Simulation summary

RhPtZnGa (space group Pmmm) by r2SCAN meta-GGA → mean Bader charge (Rh) -0.47 e, mean Bader charge (Pt) -0.88 e, mean Bader charge (Zn) 0.61 e, mean Bader charge (Ga) 0.74 e
monoclinic CuPd4Ti (space group C2/m) by r2SCAN meta-GGA → mean Bader charge (Ti) 1.59 e, mean Bader charge (Pd) -0.43 e, mean Bader charge (Cu) 0.13 e
rhombohedral Co3Fe4 (space group R-3m) by r2SCAN meta-GGA → mean Bader charge (Fe) 0.17 e, mean Bader charge (Co) -0.23 e
orthorhombic GaPtTm (space group Pnma) by r2SCAN meta-GGA → mean Bader charge (Tm) 1.69 e, mean Bader charge (Pt) -1.81 e, mean Bader charge (Ga) 0.12 e
monoclinic Al3Cr2Mo4C3 (space group C2/c) by r2SCAN meta-GGA → mean Bader charge (Mo) 0.44 e, mean Bader charge (Cr) 0.67 e, mean Bader charge (Al) 0.45 e, mean Bader charge (C) -1.48 e
CaLaIr4 (space group F-43m) by r2SCAN meta-GGA → mean Bader charge (Ca) 1.37 e, mean Bader charge (La) 1.52 e, mean Bader charge (Ir) -0.72 e
NiGa2SnO6 (space group R3) by r²SCAN+U → mean Bader charge (Ni) 1.35 e, mean Bader charge (Ga) 1.99 e, mean Bader charge (Sn) 2.54 e, mean Bader charge (O) -1.31 e
monoclinic Ga3ZnSc3 (space group C2/m) by r2SCAN meta-GGA → mean Bader charge (Sc) 1.50 e, mean Bader charge (Zn) -0.60 e, mean Bader charge (Ga) -1.30 e
hexagonal In2AuLa6 (space group P-62m) by r2SCAN meta-GGA → mean Bader charge (La) 0.86 e, mean Bader charge (Au) -1.97 e, mean Bader charge (In) -1.59 e
orthorhombic InBiBa2Se5 (space group Cmc2_1) by r²SCAN+rVV10 → mean Bader charge (Ba) 1.46 e, mean Bader charge (Bi) 1.14 e, mean Bader charge (In) 1.09 e, mean Bader charge (Se) -1.03 e
Ba4RhAg (space group C2/c) by r2SCAN meta-GGA → mean Bader charge (Ba) 0.92 e, mean Bader charge (Rh) -2.07 e, mean Bader charge (Ag) -1.61 e
monoclinic ordered PuBr1.5Cl0.5 (space group C2/m) by r²SCAN+U → mean Bader charge (Pu) 1.53 e, mean Bader charge (Br) -0.75 e, mean Bader charge (Cl) -0.82 e